With Boltzmann equation in r²SCAN, with Mg's mass set to 65.4, we obtain for MgBe2S3 (I-4m2) (temperature: 300, grain: 20, mass of: Mg, mass: 65.4) a mean phonon thermal conductivity κph for 20 nm grains at 300 K from the Boltzmann transport equation with r2SCAN force constants and an altered mass for one atomic species of 6.26 W/m·K.